Within r2SCAN with HSE06 band edges, substitutional Cl on the O site (Cl_O) in orthorhombic BVO (Wyckoff 8d, x = 0.15, y = 0.31, z = 0.04, optimal growth conditions for forming this defect) (remark: further charges may be stable) is found to have a formation energy at the VBM for charge state +1 of -1.25 eV and a formation energy at the VBM for charge state 0 of 1.31 eV.
Within r2SCAN+rVV10, monoclinic Mn2PtS6 [C2/m] (absolute temperature 300 K) is found to have a median group velocity of heat-carrying phonons along the direction of lowest thermal conductivity of 1.5 km/s and a median lifetime of heat-carrying phonons along the direction of lowest thermal conductivity of 68 ps.